{"formula": "BaAgCdCl6", "sg": "C2", "xc": "r²SCAN+rVV10", "4d-projected electron count per Ag site in the occupied bands": 9.5, "barycentre of the filled part of the Ag 4d band referenced to the valence band edge E_v [eV]": -3.08, "5p-projected electron count per Ba site in the occupied bands": 6.0, "barycentre of the filled part of the Ba 5p band referenced to the valence band edge E_v [eV]": -11.32, "4d-projected electron count per Cd site in the occupied bands": 10, "barycentre of the filled part of the Cd 4d band referenced to the valence band edge E_v [eV]": -6.97}
{"formula": "Y₂CuAgGa₂", "sg": "P3m1, #156", "xc": "r²SCAN", "4s-projected electron count per Ga site in the occupied bands": 1.2, "occupied Ga 4s band center relative to the Fermi level [eV]": -6.51, "4p-projected electron count per Ga site in the occupied bands": 2.6, "occupied Ga 4p band center relative to the Fermi level [eV]": -2.12}
{"formula": "Rb2TlInSe4", "sg": "I-4", "xc": "r²SCAN+rVV10", "4p-projected electron count per Rb site in the occupied bands": 6.0, "barycentre of the filled part of the Rb 4p band referenced to the valence band edge E_v [eV]": -10.61, "6s-projected electron count per Tl site in the occupied bands": 1.2, "barycentre of the filled part of the Tl 6s band referenced to the valence band edge E_v [eV]": -6.36, "6p-projected electron count per Tl site in the occupied bands": 1.6, "5s-projected electron count per In site in the occupied bands": 1.0}
{"formula": "LiCoS₂", "sg": "P3̄m1, #164", "xc": "r²SCAN", "3d-projected electron count per Co site in the occupied bands": 7.6, "barycentre of the filled part of the Co 3d band referenced to the valence band edge E_v [eV]": -1.68, "3p-projected electron count per S site in the occupied bands": 4.8, "barycentre of the filled part of the S 3p band referenced to the valence band edge E_v [eV]": -3.44}
{"formula": "CsV₂O₄(IO₃)₃", "sg": "Ima2, #46", "xc": "r²SCAN", "5p-projected electron count per Cs site in the occupied bands": 6.0, "barycentre of the filled part of the Cs 5p band referenced to the valence band edge E_v [eV]": -5.94, "3d-projected electron count per V site in the occupied bands": 2.9, "barycentre of the filled part of the V 3d band referenced to the valence band edge E_v [eV]": -3.63, "5p-projected electron count per I site in the occupied bands": 2.2, "barycentre of the filled part of the I 5p band referenced to the valence band edge E_v [eV]": -5.25}
{"formula": "Rh₂SiBi", "sg": "Pmc2₁, #26", "xc": "r²SCAN", "6p-projected electron count per Bi site in the occupied bands": 3.0, "occupied Bi 6p band center relative to the Fermi level [eV]": -3.82}
{"formula": "EuCuSb", "sg": "P6₃/mmc, #194", "xc": "r²SCAN", "5d-projected electron count per Eu site in the occupied bands": 1.6, "4f-projected electron count per Eu site in the occupied bands": 6.9, "occupied Eu 4f band center relative to the Fermi level [eV]": -0.34, "3d-projected electron count per Cu site in the occupied bands": 9.8, "occupied Cu 3d band center relative to the Fermi level [eV]": -3.31, "5s-projected electron count per Sb site in the occupied bands": 1.5}
{"formula": "Ti₈MoAl₂", "sg": "C2/m, #12", "xc": "r²SCAN", "3d-projected electron count per Ti site in the occupied bands": 2.9, "occupied Ti 3d band center relative to the Fermi level [eV]": -1.24, "4d-projected electron count per Mo site in the occupied bands": 5.5, "occupied Mo 4d band center relative to the Fermi level [eV]": -1.68, "3p-projected electron count per Al site in the occupied bands": 2.7, "occupied Al 3p band center relative to the Fermi level [eV]": -2.36}
{"formula": "MnGeTeO₆", "sg": "P312, #149", "xc": "r²SCAN+U", "5s-projected electron count per Te site in the occupied bands": 0.7, "barycentre of the filled part of the Te 5s band referenced to the valence band edge E_v [eV]": -10.47, "5p-projected electron count per Te site in the occupied bands": 1.3, "barycentre of the filled part of the Te 5p band referenced to the valence band edge E_v [eV]": -6.22, "2p-projected electron count per O site in the occupied bands": 5.0, "barycentre of the filled part of the O 2p band referenced to the valence band edge E_v [eV]": -3.50}
{"formula": "Co₂FeSnO₆", "sg": "R3, #146", "xc": "r²SCAN+U", "5p-projected electron count per Sn site in the occupied bands": 0.9, "barycentre of the filled part of the Sn 5p band referenced to the valence band edge E_v [eV]": -4.75, "2p-projected electron count per O site in the occupied bands": 5.1, "barycentre of the filled part of the O 2p band referenced to the valence band edge E_v [eV]": -3.34}
{"formula": "KRe₂O₄F₇", "sg": "P2/c, #13", "xc": "r²SCAN+rVV10", "3p-projected electron count per K site in the occupied bands": 6.0, "barycentre of the filled part of the K 3p band referenced to the valence band edge E_v [eV]": -9.48, "5d-projected electron count per Re site in the occupied bands": 3.7, "barycentre of the filled part of the Re 5d band referenced to the valence band edge E_v [eV]": -4.65, "2p-projected electron count per O site in the occupied bands": 4.5, "barycentre of the filled part of the O 2p band referenced to the valence band edge E_v [eV]": -1.97}
{"formula": "Cs₂TiOF₄", "sg": "Cmcm, #63", "xc": "r²SCAN", "2p-projected electron count per F site in the occupied bands": 5.7, "barycentre of the filled part of the F 2p band referenced to the valence band edge E_v [eV]": -2.22}